Simulation summary

Compound  Space group  Theory  net spin moment [μB per atom]
BHf$_{2}$In  P6$_{3}$/mmc, #194  DFT (r2SCAN)  0.0
CrLa$_{2}$O$_{6}$Y  P2$_{1}$/c, #14  r2SCAN+U  0.0